First-principles data

r2SCAN gives Pa2Se in P4/nmm a cell volume of 149.0 Å³ and a number of formula units Z of 2.
r2SCAN gives Li2PtIn in F-43m a cell volume of 254.7 Å³ and a number of formula units Z of 4.